crystal & symmetry & system & theory & remark & result \\
\hline
HfRuIrAl & #216 & p-type conduction & HSE06 + SOC & - & largest ratio of power factor to scattering time at 600 K with a thermopower of at least 100 μV/K in magnitude 12 ×10¹⁰ W/(m K² s); largest ratio of power factor to scattering time at 900 K with a thermopower of at least 100 μV/K in magnitude 25 ×10¹⁰ W/(m K² s) \\
Li2CdSnTeSe3 & #8 & - & MACE-MPA-0 (machine-learned potential) & - & E_f -0.74 eV atom⁻¹ \\
TlInGaI3 & #11 & - & HSE06 & - & calculated band gap Eg 2.01 eV \\
Ca2Mo3O8 & #2 & - & GW (G₀W₀@r2SCAN) & - & separation of the spin-resolved valence band edges Ev↑ and Ev↓ 0.18 eV; energy separation between the spin-up and spin-down conduction band minima 0.05 eV; quasiparticle weight at the valence band maximum 0.69; renormalisation factor Z at the conduction-band minimum 0.69 \\
K2LaReN4 & I-4 & (100) surface, 15.2 Å film & r²SCAN & - & surface EA 1.38 eV \\
ordered Ba0.2Sr0.8O & #12 & - & PBEsol & - & softest optical mode frequency at q = 0 (negative if unstable) 78.13 1/cm; average electronic part of the relative permittivity 3.987; isotropic average of the lattice thermal conductivity tensor at room temperature 4.001 W/m-K; lattice thermal conductivity (κxx + κyy + κzz)/3 at room temperature with one isotope per element 4.006 W/m-K; n∞ (orientational average) 1.997 \\
Ag2P3 & #12 & point defect C(P), Wyckoff 4i, x = 0.32, y = 0, z = 0.03, growth conditions giving the defect its lowest formation energy & r2SCAN with HSE06 band edges & - & energy of formation for net charge 0 with the electron chemical potential at the VBM 2.50 eV; energy of formation for net charge -1 with the electron chemical potential at the VBM 2.75 eV \\
Gd3Ni2Pb & #59 & - & r²SCAN & - & crystallographic density Dx 8.86 g/cc; formation energy with respect to competing phases 145 meV atom⁻¹; cohesive energy 4.38 eV atom⁻¹; DOS at the Fermi level 0.47 per eV per atom \\
TiTa2Ir & #40 & - & r²SCAN & - & C_abs/V of a small sphere in water (400–700 nm) 10 μm²/μm³; C_abs/V of a small sphere in water (700–1350 nm) 3.3 μm²/μm³ \\
LiCeF4 & #88 & - & r2SCAN+U & - & E_VBM − E_VBM(opposite spin) 4.56 eV; E_CBM(opposite spin) − E_CBM 0.87 eV \\
Mo2MnB2 & P4/mbm & - & r²SCAN & - & crystallographic density Dx 8.36 g/cc; formation energy with respect to competing phases -64 meV atom⁻¹; cohesive energy 5.87 eV atom⁻¹; DOS at the Fermi level 0.33 per eV per atom \\
Ag3Sc3ZrS8 & #166 & - & HSE06 & - & calculated minimum direct band gap 2.27 eV; calculated band gap with SOC 2.14 eV \\
LaCoAsN & #129 & - & HSE06 & - & maximum magnitude of the atomic-sphere moment μ(Co) 0.81 μ_B \\
orthorhombic MnCoSi & - & - & PBEsol & doubtful: the average over energy may be far from the value at the Fermi level itself, and can even change the other way & density of electronic states g(E) within roughly 0.4 eV on either side of the Fermi level 0.736 states/eV per atom \\
Mn2GaC MAX phase & #194 & double counting: fixed, bands: r2scan, kelvin: 600 & r2SCAN+DMFT at 600 K with a fixed double counting, paramagnetic & - & charge gap of the paramagnetic DMFT solution 0.0 eV \\
Li3Ca4NbSi4 & #215 & - & HSE06 & - & calculated band gap Eg 0.53 eV \\